First-principles data

r²SCAN gives Ga5Ru6Mo (Immm, no. 71) a main component Vzz of the EFG tensor at Mo of -0.19 ×10²¹ V/m², a quadrupole asymmetry parameter for molybdenum of 0.71, a Mo quadrupolar coupling constant CQ (absolute value) of 0.101 MHz and a highest Mo NQR frequency of 0.028 MHz. r²SCAN+rVV10 predicts that Rb2BaNpTe4 (P2/m) has a main component Vzz of the EFG tensor at Ba of 4.73 ×10²¹ V/m², a quadrupole asymmetry parameter for barium of 0.93, a Ba quadrupolar coupling constant CQ (absolute value) of 27.0 MHz and a highest Ba NQR frequency of 15.3 MHz. r²SCAN gives Ta7Co6 (R-3m) a main component Vzz of the EFG tensor at Co of -1.69 ×10²¹ V/m², a quadrupole asymmetry parameter for cobalt of 0.52, a Co quadrupolar coupling constant CQ (absolute value) of 17.1 MHz and a highest Co NQR frequency of 3.57 MHz. r²SCAN predicts that MnPt3Al2 (Imma) has a main component Vzz of the EFG tensor at Mn of -2.26 ×10²¹ V/m², a quadrupole asymmetry parameter for manganese of 0.51, a Mn quadrupolar coupling constant CQ (absolute value) of 18.1 MHz and a highest Mn NQR frequency of 5.18 MHz. r²SCAN predicts that Gd2YIrAu2In3 (Amm2) has a main component Vzz of the EFG tensor at Gd of 2.53 ×10²¹ V/m², a Gd quadrupolar coupling constant CQ (absolute value) of 77.8 MHz, a highest Gd NQR frequency of 44.2 MHz, a main component Vzz of the EFG tensor at Y of 1.20 ×10²¹ V/m² and a quadrupole asymmetry parameter for yttrium of 0.45. r²SCAN gives V2RbSbO8 (C2/m, no. 12) a main component Vzz of the EFG tensor at Rb of -4.41 ×10²¹ V/m², a quadrupole asymmetry parameter for rubidium of 0.07, a Rb quadrupolar coupling constant CQ (absolute value) of 14.2 MHz, a highest Rb NQR frequency of 7.12 MHz, a main component Vzz of the EFG tensor at V of -2.50 ×10²¹ V/m² and a quadrupole asymmetry parameter for vanadium of 0.62. r²SCAN gives In6Sr2Ba (P6/mmm, no. 191) a main component Vzz of the EFG tensor at Sr of 0.53 ×10²¹ V/m², a quadrupole asymmetry parameter for strontium of 0.00, a Sr quadrupolar coupling constant CQ (absolute value) of 3.87 MHz, a highest Sr NQR frequency of 0.645 MHz, a main component Vzz of the EFG tensor at In of 7.09 ×10²¹ V/m² and a quadrupole asymmetry parameter for indium of 0.42. r²SCAN+rVV10 gives Bi2SnAu3 (Cmcm, no. 63) a main component Vzz of the EFG tensor at Sn of -2.98 ×10²¹ V/m², a quadrupole asymmetry parameter for tin of 0.92, a main component Vzz of the EFG tensor at Bi of -8.67 ×10²¹ V/m², a quadrupole asymmetry parameter for bismuth of 0.52, a Bi quadrupolar coupling constant CQ (absolute value) of 88.4 MHz and a highest Bi NQR frequency of 14.4 MHz. r²SCAN predicts that SnNa2GeO5 (P4/nmm, no. 129) has a main component Vzz of the EFG tensor at Na of -1.24 ×10²¹ V/m², a quadrupole asymmetry parameter for sodium of 0.26, a Na quadrupolar coupling constant CQ (absolute value) of 3.11 MHz, a highest Na NQR frequency of 1.57 MHz, a main component Vzz of the EFG tensor at Sn of -7.37 ×10²¹ V/m² and a quadrupole asymmetry parameter for tin of 0.00. r²SCAN+U predicts that SrCaCrF7 (Pnma) has a main component Vzz of the EFG tensor at Sr of 6.58 ×10²¹ V/m², a quadrupole asymmetry parameter for strontium of 0.34, a Sr quadrupolar coupling constant CQ (absolute value) of 48.5 MHz, a highest Sr NQR frequency of 8.01 MHz, a main component Vzz of the EFG tensor at Ca of -2.13 ×10²¹ V/m² and a quadrupole asymmetry parameter for calcium of 0.37. r²SCAN predicts that AlVPd2 (P4/mmm, no. 123) has a main component Vzz of the EFG tensor at Pd of 1.52 ×10²¹ V/m², a quadrupole asymmetry parameter for palladium of 0.00, a Pd quadrupolar coupling constant CQ (absolute value) of 24.2 MHz, a highest Pd NQR frequency of 7.27 MHz, a main component Vzz of the EFG tensor at V of -1.99 ×10²¹ V/m² and a quadrupole asymmetry parameter for vanadium of 0.00. r²SCAN+U+rVV10 gives VPb2CsI8 (P-1, no. 2) a main component Vzz of the EFG tensor at V of 7.03 ×10²¹ V/m², a quadrupole asymmetry parameter for vanadium of 0.26, a V quadrupolar coupling constant CQ (absolute value) of 8.84 MHz and a highest V NQR frequency of 1.88 MHz. r²SCAN+U predicts that NiTe4O12 (P1, no. 1) has a main component Vzz of the EFG tensor at Ni of 1.13 ×10²¹ V/m², a quadrupole asymmetry parameter for nickel of 0.23, a Ni quadrupolar coupling constant CQ (absolute value) of 4.43 MHz and a highest Ni NQR frequency of 2.23 MHz. r²SCAN+U gives Cu2CsF4 (C2/c, no. 15) a main component Vzz of the EFG tensor at Cs of -2.62 ×10²¹ V/m², a quadrupole asymmetry parameter for cesium of 0.53, a Cs quadrupolar coupling constant CQ (absolute value) of 0.217 MHz and a highest Cs NQR frequency of 0.045 MHz. r²SCAN predicts that RhNiLa (Imma, no. 74) has a main component Vzz of the EFG tensor at La of -1.48 ×10²¹ V/m², a quadrupole asymmetry parameter for lanthanum of 0.30, a La quadrupolar coupling constant CQ (absolute value) of 7.38 MHz, a highest La NQR frequency of 1.57 MHz, a main component Vzz of the EFG tensor at Ni of -3.16 ×10²¹ V/m² and a quadrupole asymmetry parameter for nickel of 0.84. r²SCAN+U gives MnVO4 (Cmcm) a main component Vzz of the EFG tensor at Mn of 4.39 ×10²¹ V/m², a quadrupole asymmetry parameter for manganese of 0.01, a Mn quadrupolar coupling constant CQ (absolute value) of 35.1 MHz, a highest Mn NQR frequency of 10.5 MHz, a main component Vzz of the EFG tensor at V of 3.25 ×10²¹ V/m² and a quadrupole asymmetry parameter for vanadium of 0.33. r²SCAN predicts that CaYAl3O7 (Cmm2) has a main component Vzz of the EFG tensor at Ca of -3.67 ×10²¹ V/m², a quadrupole asymmetry parameter for calcium of 0.38, a Ca quadrupolar coupling constant CQ (absolute value) of 3.62 MHz, a highest Ca NQR frequency of 0.764 MHz, a main component Vzz of the EFG tensor at Y of -12.1 ×10²¹ V/m² and a quadrupole asymmetry parameter for yttrium of 0.21. r²SCAN gives Ga3ZnMg3Ge2 (P-62m, no. 189) a main component Vzz of the EFG tensor at Ge of -6.73 ×10²¹ V/m², a quadrupole asymmetry parameter for germanium of 0.00, a Ge quadrupolar coupling constant CQ (absolute value) of 31.9 MHz and a highest Ge NQR frequency of 5.32 MHz. r²SCAN gives Ir2NbTi5 (P-4m2, no. 115) a main component Vzz of the EFG tensor at Nb of 19.0 ×10²¹ V/m², a quadrupole asymmetry parameter for niobium of 0.00, a Nb quadrupolar coupling constant CQ (absolute value) of 147 MHz and a highest Nb NQR frequency of 24.5 MHz. r²SCAN gives Ga2WTa2 (P4/mbm, no. 127) a main component Vzz of the EFG tensor at Ga of -2.50 ×10²¹ V/m², a quadrupole asymmetry parameter for gallium of 0.32, a Ga quadrupolar coupling constant CQ (absolute value) of 10.3 MHz and a highest Ga NQR frequency of 5.25 MHz. r²SCAN predicts that In6NiMgBa2 (R-3m, no. 166) has a main component Vzz of the EFG tensor at Ba of -1.95 ×10²¹ V/m², a quadrupole asymmetry parameter for barium of 0.00, a Ba quadrupolar coupling constant CQ (absolute value) of 11.1 MHz, a highest Ba NQR frequency of 5.57 MHz, a main component Vzz of the EFG tensor at Mg of -0.04 ×10²¹ V/m² and a main component Vzz of the EFG tensor at Ni of -1.11 ×10²¹ V/m². r²SCAN gives CuPt2Pd5 (I4/mmm, no. 139) a main component Vzz of the EFG tensor at Cu of 0.81 ×10²¹ V/m², a quadrupole asymmetry parameter for copper of 0.00, a Cu quadrupolar coupling constant CQ (absolute value) of 4.29 MHz and a highest Cu NQR frequency of 2.15 MHz. r²SCAN gives Ru4La8Ca (C2/m, no. 12) a main component Vzz of the EFG tensor at Ca of 0.72 ×10²¹ V/m², a quadrupole asymmetry parameter for calcium of 0.73, a Ca quadrupolar coupling constant CQ (absolute value) of 0.707 MHz and a highest Ca NQR frequency of 0.143 MHz. r²SCAN gives Pd5HfSc4 (P4/mmm, no. 123) a main component Vzz of the EFG tensor at Hf of 3.71 ×10²¹ V/m², a quadrupole asymmetry parameter for hafnium of 0.00, a Hf quadrupolar coupling constant CQ (absolute value) of 302 MHz and a highest Hf NQR frequency of 64.7 MHz.